{"compound": "cubic NbFe₄Co", "space_group": "F4̄3m", "method": "PET-OMat-S (machine-learned potential)", "volume of the conventional unit cell [Å³]": 294.8, "number of formula units Z": 4}
{"compound": "trigonal Mn₂C", "space_group": "P3̄m1", "method": "r2SCAN", "cell volume (Z = 1) [Å³]": 31.20}
{"compound": "trigonal K₂TcCl₆", "space_group": "P3̄m1", "method": "r2SCAN+rVV10", "cell volume V [Å³]": 228.2, "number of formula units Z": 1, "volume per atom [Å³]": 25.35}
{"compound": "Mg2AsF", "space_group": "Pmmn", "method": "r2SCAN", "volume of the conventional unit cell (Z = 2) [Å³]": 132.6}
{"compound": "W3Re7", "space_group": "P3m1", "method": "r2SCAN", "unit-cell volume (Z = 1) [Å³]": 151.9}
{"compound": "trigonal Al₈NAs₄Sb₃", "space_group": "P3m1", "method": "PBEsol", "volume of the unit cell [Å³]": 375.8, "number of atoms in the cell": 16}
{"compound": "orthorhombic Sb₂O₃", "space_group": "Pnn2", "method": "PBE", "unit-cell volume [Å³]": 179.4, "number of formula units Z": 2}
{"compound": "orthorhombic ZrTaPd₈", "space_group": "Cmmm", "method": "PBEsol", "unit-cell volume [Å³]": 308.0, "number of atoms in the cell": 20}
{"compound": "trigonal RaPbSO₆", "space_group": "P312", "method": "r2SCAN", "unit cell volume [Å³]": 137.3, "number of atoms in the cell": 9}
{"compound": "tetragonal La₄Zr₃TiSi₄", "space_group": "I4̄2m", "method": "SCAN+rVV10", "unit cell volume [Å³]": 581.7, "number of formula units Z": 2}
{"compound": "cubic perovskite SrZrO₃", "method": "r2SCAN", "unit-cell volume (5 atoms) [Å³]": 71.50}
{"compound": "cubic MnPd₂Au", "space_group": "Fm3̄m", "method": "LDA", "cell volume [Å³]": 235.7, "number of formula units Z": 4}